non-crystalline In2O3-SiO2-MgO-ZnO (26.6 mol% In2O3, 17.7 mol% MgO and 17.7 mol% ZnO, balance SiO2) by r²SCAN+rVV10 (remark: a learned potential made the glass) => Cahill-Watson-Pohl minimum thermal conductivity at T = 300 K 0.98 W/mK, high-temperature limit of the Cahill-Pohl minimum thermal conductivity 1.1 W/mK, longitudinal sound velocity 5.27 km s⁻¹, transverse sound velocity 2.75 km s⁻¹
non-crystalline HfO2-TiO2-Nb2O5 (24.2 mol% TiO2 and 5.3 mol% Nb2O5, balance HfO2) by r²SCAN+rVV10 (remark: a learned potential made the glass) => Cahill-Watson-Pohl minimum thermal conductivity at T = 300 K 0.94 W/mK, high-temperature limit of the Cahill-Pohl minimum thermal conductivity 1.0 W/mK, longitudinal sound velocity 4.81 km s⁻¹, transverse sound velocity 2.57 km s⁻¹
amorphous Zr76La24 oxide by r²SCAN+rVV10 (remark: a learned potential made the glass) => Cahill-Watson-Pohl minimum thermal conductivity at T = 300 K 0.99 W/mK, high-temperature limit of the Cahill-Pohl minimum thermal conductivity 1.1 W/mK, longitudinal sound velocity 5.58 km s⁻¹, transverse sound velocity 2.91 km s⁻¹
non-crystalline Si0.73Al0.27O0.87N0.66 by r²SCAN+rVV10 (remark: a learned potential made the glass) => Cahill-Watson-Pohl minimum thermal conductivity at T = 300 K 1.4 W/mK, high-temperature limit of the Cahill-Pohl minimum thermal conductivity 2.0 W/mK, longitudinal sound velocity 8.43 km s⁻¹, transverse sound velocity 4.83 km s⁻¹
non-crystalline Al2O3-SiO2-Y2O3 (30.5 mol% SiO2 and 6.8 mol% Y2O3, balance Al2O3) by r²SCAN+rVV10 (remark: a learned potential made the glass) => Cahill-Watson-Pohl minimum thermal conductivity at T = 300 K 1.3 W/mK, high-temperature limit of the Cahill-Pohl minimum thermal conductivity 1.7 W/mK, longitudinal sound velocity 7.38 km s⁻¹, transverse sound velocity 4.00 km s⁻¹
non-crystalline C0.92H0.08 (density 3.156 g/cm³) by r²SCAN+rVV10 (remark: a learned potential made the glass; the glass is under strong stress) => Cahill-Watson-Pohl minimum thermal conductivity at T = 300 K 1.8 W/mK, high-temperature limit of the Cahill-Pohl minimum thermal conductivity 6.2 W/mK, longitudinal sound velocity 16.1 km s⁻¹, transverse sound velocity 10.2 km s⁻¹
non-crystalline La2O3-HfO2-ZrO2-Sc2O3 (33.1 mol% HfO2, 23 mol% ZrO2 and 8.6 mol% Sc2O3, balance La2O3) by r²SCAN+rVV10 (remark: a learned potential made the glass) => Cahill-Watson-Pohl minimum thermal conductivity at T = 300 K 0.82 W/mK, high-temperature limit of the Cahill-Pohl minimum thermal conductivity 0.90 W/mK, longitudinal sound velocity 4.79 km s⁻¹, transverse sound velocity 2.45 km s⁻¹
non-crystalline C52Si24N14O10 (density 2.413 g/cm³) by r²SCAN+rVV10 (remark: a learned potential made the glass) => Cahill-Watson-Pohl minimum thermal conductivity at T = 300 K 1.5 W/mK, high-temperature limit of the Cahill-Pohl minimum thermal conductivity 2.3 W/mK, longitudinal sound velocity 9.50 km s⁻¹, transverse sound velocity 5.54 km s⁻¹
non-crystalline ZnO-MgO (26 mol% MgO, balance ZnO) by r²SCAN+rVV10 (remark: a learned potential made the glass) => Cahill-Watson-Pohl minimum thermal conductivity at T = 300 K 1.0 W/mK, high-temperature limit of the Cahill-Pohl minimum thermal conductivity 1.2 W/mK, longitudinal sound velocity 5.50 km s⁻¹, transverse sound velocity 2.70 km s⁻¹
non-crystalline Ge0.2Te0.3Se0.5 by r²SCAN+rVV10 (remark: a learned potential made the glass; its conductivities tend to be high) => Cahill-Watson-Pohl minimum thermal conductivity at T = 300 K 0.23 W/mK, high-temperature limit of the Cahill-Pohl minimum thermal conductivity 0.24 W/mK, longitudinal sound velocity 2.10 km s⁻¹, transverse sound velocity 1.14 km s⁻¹
amorphous Al45Sr27Si23Ba5 oxynitride with 32% N by r²SCAN+rVV10 (remark: a learned potential made the glass) => Cahill-Watson-Pohl minimum thermal conductivity at T = 300 K 1.0 W/mK, high-temperature limit of the Cahill-Pohl minimum thermal conductivity 1.2 W/mK, longitudinal sound velocity 5.98 km s⁻¹, transverse sound velocity 3.25 km s⁻¹
non-crystalline Zr0.66Hf0.34O2 by r²SCAN+rVV10 (remark: a learned potential made the glass) => Cahill-Watson-Pohl minimum thermal conductivity at T = 300 K 1.0 W/mK, high-temperature limit of the Cahill-Pohl minimum thermal conductivity 1.1 W/mK, longitudinal sound velocity 5.42 km s⁻¹, transverse sound velocity 2.74 km s⁻¹
non-crystalline La2O3-doped ZrO2 (11.1 mol% La2O3) by r²SCAN+rVV10 (remark: a learned potential made the glass) => Cahill-Watson-Pohl minimum thermal conductivity at T = 300 K 0.97 W/mK, high-temperature limit of the Cahill-Pohl minimum thermal conductivity 1.1 W/mK, longitudinal sound velocity 5.45 km s⁻¹, transverse sound velocity 2.83 km s⁻¹
non-crystalline Al2O3-ZrO2 (36.1 mol% ZrO2, balance Al2O3) by r²SCAN+rVV10 (remark: a learned potential made the glass) => Cahill-Watson-Pohl minimum thermal conductivity at T = 300 K 1.3 W/mK, high-temperature limit of the Cahill-Pohl minimum thermal conductivity 1.7 W/mK, longitudinal sound velocity 7.11 km s⁻¹, transverse sound velocity 3.90 km s⁻¹
non-crystalline ZnO/Ga2O3-doped SnO2 (15.5 mol% ZnO and 3.6 mol% Ga2O3) by r²SCAN+rVV10 (remark: a learned potential made the glass) => Cahill-Watson-Pohl minimum thermal conductivity at T = 300 K 0.97 W/mK, high-temperature limit of the Cahill-Pohl minimum thermal conductivity 1.1 W/mK, longitudinal sound velocity 5.22 km s⁻¹, transverse sound velocity 2.70 km s⁻¹
non-crystalline S69As24Sb7 by r²SCAN+rVV10 (remark: a learned potential made the glass; its conductivities tend to be high) => Cahill-Watson-Pohl minimum thermal conductivity at T = 300 K 0.33 W/mK, high-temperature limit of the Cahill-Pohl minimum thermal conductivity 0.33 W/mK, longitudinal sound velocity 2.60 km s⁻¹, transverse sound velocity 1.38 km s⁻¹